Compound & Space group & Theory & Result \\
\hline
hexagonal BaAgP (0001) covered by tetragonal Ga$_{2}$Te$_{5}$ (100) & - & r2SCAN+rVV10 & work of separation 0.87 J/m²; closest atomic contact across the interface 3.13 Å; interfacial dipole 3.69 eV \\
NbMoTi4Si2C8 & Pm & PBEsol & formation enthalpy 0.01 eV atom⁻¹ \\
tetragonal CoSn$_{2}$ (100) covered by hexagonal ScB$_{2}$ (0001) & - & r2SCAN+rVV10 & work of separation 2.58 J/m²; closest atomic contact across the interface 2.38 Å; contact potential difference (CPD) 1.28 eV \\
Ce1 Li1 O1 Sb1 & P4/nmm & r²SCAN & electric field gradient V$_{zz}$ at Li -0.06 ×10²¹ V/m²; Li quadrupolar asymmetry parameter η$_{Q}$ 0.63; Li quadrupolar coupling magnitude 0.055 MHz; highest ν$_{NQR}$(Li) 0.029 MHz; electric field gradient V$_{zz}$ at Sb -18.9 ×10²¹ V/m²; Sb quadrupolar asymmetry parameter η$_{Q}$ 0.95 \\